First-principles data

compound	symmetry	method	result
GaHf4S8	R-3m, No. 166	r²SCAN	average partial charge on gallium by Bader partitioning 0.76 e; average partial charge on hafnium by Bader partitioning 2.17 e; average partial charge on sulfur by Bader partitioning -1.18 e
Sr2OsH6	Fm-3m, No. 225	r²SCAN	volume per atom 12.3 Å³ per atom
LaIr12B6	R-3m, No. 166	r²SCAN	plasma energy 2.60 eV; root mean square (RMS) electron velocity on the Fermi surface 2.06 ×10⁵ m/s; product of electrical resistivity ρ and carrier mean free path λ 16.8 ×10⁻¹⁶ Ω m²; minimum plasma frequency 2.54 eV; maximum plasma energy ħω_p 2.70 eV; figure of merit ρλ along the optimal transport axis 16.2 ×10⁻¹⁶ Ω m²
TlPb2Cl5	P2_1/c, No. 14	r²SCAN shifted to the HSE06 gap + spin-orbit coupling	threshold energy for direct absorption of 1 per micrometer 3.71 eV; calculated onset energy in excess of the band gap Eg 0.06 eV; threshold energy for direct absorption of 10 per micrometer 3.98 eV; direct-transition absorption coefficient α(589 nm) 0.00 per μm; maximum theoretical PV efficiency for a 0.5-micrometer-thick absorber (direct absorption only) 0.5 %